DFT results

4H-SiC, (Be_Si + Sc_Si) complex by HSE (remark: Be_Si–Sc_Si(+1) can rearrange into a lower defect; Be_Si–Sc_Si can rearrange into a lower defect; shallow levels aren't counted) -> maximum stable charge 1 e